Calculated properties

* BaSi2 in P4332, no. 212, -1.2% (001) biaxial strain: evGW@r2SCAN (remark: doubtful) calculated band gap E_g 0.28 eV [measured: unstrained BaSi2 (orthorhombic BaSi2 type, Pnma): band gap 1.3 eV (300 K, indirect)]
* OsPS in P21/c, no. 14: HSE06+SOC intrinsic thermopower along the most conductive direction at 900 K -216 μV/K, intrinsic thermopower along the second most conductive direction at 900 K 550 μV/K, intrinsic thermopower along the third most conductive direction at 900 K -256 μV/K